Computed values

## tetragonal AuIn intermetallic in No. 141
DFT (PBEsol) results
volume: 19.8 Å³/atom